First-principles data

formula & space group & case & method & result & experiment \\
\hline
Cs₅F₄Cl & C2/m, no. 12 & +3.38% shear strain between [100] and [010] & HSE06 & computed smallest direct gap 6.532 eV & - \\
AlCl3 & R-3 & on the lattice of CoCl3 & LDA+U & computed smallest direct gap 5.094 eV & - \\
ZnCuAgSiSe₄ & I-4, no. 82 & +0.5% biaxial strain in the (100) plane & HSE12 & computed smallest direct gap 1.804 eV; energy relative to the unstrained cell 0.247 meV/atom; mean in-plane stress, positive in tension 0.345 GPa & - \\
neon (Ne) & Fm-3m, no. 225 & at 4 GPa & GW (G0W0 from HSE06) & computed smallest direct gap 20.79 eV & Ne (solid, Fm-3m) at ambient pressure: band gap 21.4 eV (between occupied and unoccupied single-particle bands) \\
RhNa₂O₂F & P-3m1, no. 164 & - & r2SCAN & computed smallest direct gap 2.066 eV & - \\
bismuth oxide (Bi₂O₃) & P-42₁c, no. 114 & +0.5% biaxial strain in the (001) plane & HSE06 & computed smallest direct gap 2.646 eV & unstrained Bi2O3 (β, tetragonal, P-421c): band gap 2.58 eV \\
Bi₄SSeTe₄ & Pm, no. 6 & - & HISS & computed smallest direct gap 1.325 eV & - \\
MgAl2O4 & Cmcm & - & HSE06 & computed smallest direct gap 7.126 eV & - \\
PdTl₂F₃Cl & Amm2, no. 38 & - & LDA & computed smallest direct gap 1.380 eV & - \\
cubic CaSiO3 perovskite & Pm-3m & +4.5% biaxial strain in the (110) plane & B1WC & computed smallest direct gap 5.317 eV; energy relative to the unstrained cell 57.79 meV/atom; mean in-plane stress, positive in tension 21.47 GPa & - \\
ZrPt2Se6 & C2/m & - & LDA & computed smallest direct gap 0.686 eV & - \\
BiMgO₃ & R-3, no. 148 & - & HSE06 & computed smallest direct gap 2.385 eV & - \\
CsSb & P21/c & - & HSE06@PBE & computed smallest direct gap 1.105 eV & CsSb (P212121): band gap 0.8 eV \\
C₈H₄N₂ & P2₁/c, no. 14 & at 2 GPa & LDA & computed smallest direct gap 2.993 eV & - \\
RbPbRhF6 & F-43m & - & MN15-L & computed smallest direct gap 2.617 eV & - \\
spinel ZnGa2O4 & Fd-3m & -1.5% uniaxial strain along [111], other dimensions held & OFR2 & computed smallest direct gap 2.803 eV & - \\